Formula & Space group & Case & Functional & Result & experiment \\
\hline
CsTaN2 & I-42d & - & DFT (r2SCAN) & calculated density 6.66 g/cc; decomposition energy (negative if stable) -251 meV atom⁻¹; crystal binding energy relative to isolated atoms 5.68 eV/atom & - \\
Li₂VIO₇ & P1̄ & - & r2SCAN+U & calculated density 4.25 g/cc & - \\
BaZrN2 & P4/nmm & - & DFT (r2SCAN) & calculated density 5.83 g/cc; decomposition energy (negative if stable) -136 meV atom⁻¹; crystal binding energy relative to isolated atoms 5.86 eV/atom & - \\
LiHg₃S₃I & R3m & - & DFT (r2SCAN) & calculated density 6.36 g/cc; decomposition energy (negative if stable) 55 meV atom⁻¹; crystal binding energy relative to isolated atoms 2.11 eV/atom & - \\
Hf₂ReB₆ & P6/mmm & - & DFT (r2SCAN) & calculated density 11.93 g/cc; decomposition energy (negative if stable) 216 meV atom⁻¹; crystal binding energy relative to isolated atoms 7.03 eV/atom; density of states at the Fermi energy 0.29 per eV per atom & - \\
Cr3Si-type Nb₃Rh & - & - & DFT (r2SCAN) & calculated density 9.291 g/cc; average distance from each atom to its closest neighbor 2.650 Å; unit-cell parameter a 5.148 Å; average of the 12 shortest interatomic distances from the Rh site 2.878 Å & a = 5.132 Å (W3O type (cP8), polycrystal, X-ray diffraction) \\
Zr₂MnGa₃ & P6₃/mmc & - & DFT (r2SCAN) & calculated density 7.28 g/cc; decomposition energy (negative if stable) 22 meV atom⁻¹; crystal binding energy relative to isolated atoms 4.41 eV/atom; density of states at the Fermi energy 0.47 per eV per atom & - \\
Rb₂NiO₃ & C2/c & - & r2SCAN+U & calculated density 4.63 g/cc; decomposition energy (negative if stable) 75 meV atom⁻¹ & - \\
NaCl & - & -0.8% uniaxial strain along [110] & DFT (PBEsol) & calculated density 2.224 g/cc; average distance from each atom to its closest neighbor 2.791 Å; minimum distance from Cl to its nearest neighbors 2.791 Å; distance from chlorine to the furthest atom in its first coordination sphere 2.799 Å; avg. transverse strain εT 0.232 % & unstrained NaCl (halite, Fm-3m): density = 2.15 g/cm³ (mineral cement in sandstone) \\
GaNbCl₆ & R3̄ & - & r2SCAN+D4 & calculated density 2.95 g/cc & - \\
cubic spinel AgIn₅S₈ & F4̄3m & - & DFT (r2SCAN) & calculated density 4.84 g/cc; decomposition energy (negative if stable) -12 meV atom⁻¹; crystal binding energy relative to isolated atoms 3.46 eV/atom & AgIn5S8 (spinel, Fd-3m): density = 4.85 g/cm³ (experimental, not X-ray) \\
cubic PtBi₂ & - & - & DFT (PBEsol) & calculated density 13.40 g/cc; average distance from each atom to its closest neighbor 2.777 Å; unit-cell parameter a 6.724 Å; average of the 4 shortest interatomic distances from the Bi site 2.841 Å & density = 13.526 g/cm³ (pyrite, 298 K), a = 6.68 Å (pyrite type) \\